First-principles data

When N₂O₃ (nitrogen(III) oxide) (space group P2₁2₁2₁) is calculated with r2SCAN+rVV10 and r2SCAN, the elastic constant (C11) is 16.7 GPa, the elastic constant (C12) is 7.7 GPa, the elastic constant (C13) is 7.9 GPa, the elastic constant (C22) is 18.8 GPa, the elastic constant (C23) is 5.7 GPa and the elastic constant (C33) is 15.4 GPa.

We ran Hartree-Fock on Sn4Ge2STe5 (space group P3m1) and found that its calculated smallest direct gap is 3.881 eV.

We ran r2SCAN on ordered Zr₀.₅Ti₀.₅Cr₂ (space group P3̄m1) and found that its electrons per atom (filled shells, Zr 4d) is 3.1, its band centre from the Fermi level (filled shells, Zr 4d) is -1.71 eV, its electrons per atom (filled shells, Ti 3d) is 2.8, its band centre from the Fermi level (filled shells, Ti 3d) is -1.41 eV, its electrons per atom (filled shells, Cr 3d) is 5.2 and its band centre from the Fermi level (filled shells, Cr 3d) is -1.74 eV.

When Cd₄Be₃Si₃O₁₂S (space group P4̄3n) (at 600 K) is calculated with r2SCAN, the frequency below which heat is carried (50%) is 48 cm-1 and the frequency below which heat is carried (90%) is 153 cm-1.